Crystal & Symmetry & Method & Result \\
\hline
Ba2NiF6 & No. 164 & r²SCAN & unit cell volume (9 atoms) 128.7 Å³ \\
Fe3Ru3Ag & No. 25 & r²SCAN & cell volume V 842.9 Å³; number of formula units Z 9 \\
CaCd2S3 & No. 12 & GGA-PBEsol & cell volume 493.4 Å³; number of formula units Z 4; volume per atom 20.56 Å³ \\
Pb2CuHgO4 & No. 123 & PET-OMat-S (machine-learned potential) & unit cell volume 137.7 Å³; number of atoms in the cell 8 \\
LaZn5 & No. 216 & PET-OMAD-S (machine-learned potential) & unit cell volume 429.0 Å³; number of formula units Z 4 \\
InAlSb2 & No. 65 & r²SCAN & conventional cell volume 212.7 Å³; number of formula units Z 2; volume per atom 26.58 Å³ \\
AgInGeSe4 & No. 82 & HSE & volume of the unit cell (14 atoms) 377.3 Å³ \\
TiTaCr4 & No. 216 & HSE03+SOC & volume of the conventional unit cell 317.2 Å³; number of atoms in the cell 24 \\
CrNiSi2 & No. 146 & r²SCAN & volume of the conventional unit cell (hexagonal axes, Z = 12) 558.7 Å³; volume per atom 11.64 Å³ \\
SrPtO3 & No. 63 & r2SCAN+D3(BJ)-ATM & unit-cell volume 247.4 Å³; number of atoms in the cell 20 \\
Cu2HgSn2O4 & P-3m1 & r2SCAN+rVV10 & cell volume V 142.1 Å³; number of formula units Z 1 \\
BiScSe3 & No. 160 & r²SCAN & conventional cell volume (hexagonal axes) 410.7 Å³; number of formula units Z 3 \\
TiGaSn & No. 65 & r²SCAN & unit cell volume (12 atoms) 222.8 Å³ \\
Tl2ClBr & No. 123 & GGA-PBE & unit cell volume 125.6 Å³; number of formula units Z 1 \\
pyrargyrite Ag3SbS3 & - & r²SCAN & unit-cell volume (hexagonal axes, 42 atoms) 958.4 Å³; volume per atom 22.82 Å³ \\
half-Heusler TiNiSb & - & GGA-PBEsol & unit-cell volume 202.4 Å³; number of formula units Z 4 \\